First-principles data

crystal, space group, case, method, remark, Seebeck coefficient at 900 K (doping 1e+18 per cm³) [μV/K], Seebeck coefficient at 900 K (doping 1e+19 per cm³) [μV/K], Seebeck coefficient at 900 K (doping 1e+20 per cm³) [μV/K], Seebeck coefficient at 900 K (doping 1e+21 per cm³) [μV/K]
intermetallic BaCuBi, "P63/mmc, #194", electrons in the conduction band, r2SCAN with spin–orbit coupling, "The undoped crystal's own electrons and holes change the coefficient by 10 μV/K or more up to 10²⁰ per cm³ at 300 K, up to 10²¹ at 600 K and up to 10²¹ at 900 K, and the second set's often at heavier doping and lower temperature too. Those values hang on the overlap, and on giving electrons and holes the same relaxation time. r2SCAN can close a real gap", -18, -21, -48, -113
UO2F2, R-3m, electrons, r2SCAN with spin–orbit coupling, "The electrons are so heavy that they may hop rather than move in bands, which the calculation assumes", -882, -684, -485, -285